Calculated properties

Formula; Space group; Case; Method; Computed band gap [eV]; experimental value
SnO2 (tin dioxide); P3221, No. 154; -; HSE06@PBE; 3.28; SnO2 (P42/mnm): band gap 3.5 eV (n-type electrode)
Rh3YC; Pm-3m, No. 221; at the lattice parameters of YRh3B; LDA; 0.00; -